DFT results

At the DFT (r2SCAN) level, TlCa₂AsTe₄ [Cm] shows a cell volume of 520.3 Å³, a number of atoms in the cell of 16 and a volume per atom of 32.52 Å³.

According to DFT (r2SCAN), RaCdGe (radium cadmium germanide) [P6₃/mmc] has a unit cell volume (Z = 2) of 195.9 Å³.

According to HSE12+SOC, Ta5V3N6 [C2/m] has a volume of the unit cell of 299.7 Å³ and a number of atoms in the cell of 28.

At the r²SCAN+rVV10 level, ordered AcTe₀.₅Se₀.₅ [R3̄m] shows a cell volume V (hexagonal axes, 12 atoms) of 409.2 Å³ and a volume per atom of 34.10 Å³.